C2SiTi [R3m], at 4.5 GPa; PET-OMAD-S (machine-learned potential); volume 11.4 Å³ per atom
PdPt2Zn3Zr3 [P-62m]; r2SCAN meta-GGA; field gradient Vzz (Zr) 4.04 ×10²¹ V/m²; field gradient's asymmetry (Zr) 0.97; quadrupole coupling size (Zr) 17.2 MHz; highest NQR line (Zr) 4.57 MHz; field gradient Vzz (Pd) 2.94 ×10²¹ V/m²; field gradient's asymmetry (Pd) 0.00
Bi2NbPd9 [P4/mmm]; r2SCAN meta-GGA; formation energy -0.28 eV per atom
AsLi2S4Sc3 [R-3m]; the RPA on formation and cohesion (on r2SCAN's orbitals) (remark: from grey As); formation energy by the RPA -1.87 eV per atom
InSb2Sn [Cmmm]; AM05; volume 28.0 Å³ per atom
FeNSr [P4/nmm]; WC; density of states within about 0.2 eV of the Fermi level 0.298 states/eV per atom; spin polarisation near the Fermi level -36.57 %; largest spin moment on one atom 2.272 μB
S7Sc37Si30 [Cmm2]; r2SCAN meta-GGA; density 3.25 g/cm³; energy above competing phases 44 meV/atom; cohesive energy 5.25 eV/atom; states at Fermi level 0.49 per eV per atom
BiMg30O32V [P4/mmm]; r2SCAN+U; net magnetic moment 0.00 μB per atom
cesium monoantimonide (CsSb) [P212121]; r2SCAN+rVV10 shifted to the HSE06 gap; refractive index at 589 nm (along a) 3.35; refractive index at 589 nm (along b) 2.87; refractive index at 589 nm (along c) 3.14
Au2Cl30Na8Te5 (001) [P-1], slab: large; the study of adsorption in HSE06+D4 (starting from r2SCAN+rVV10's structures); adsorption energy of CO by HSE06+D4 -0.68 eV
CaGeLa2N [P4/mmm]; TM; volume 24.0 Å³ per atom
Ca2Se4SnSr [P2/m], evaluated at temperature T = 300 K; r2SCAN+rVV10; lattice thermal conductivity (a) 1.8 W/(m K); lattice thermal conductivity (b) 2.0 W/(m K); lattice thermal conductivity (c) 1.8 W/(m K)